Simulation summary

- ZnTeO4 in Pbcn: r2SCAN largest eigenvalue of κ$_{lat}$ (r2SCAN, phonon BTE, T = 300 K) 5.15 W/(m K)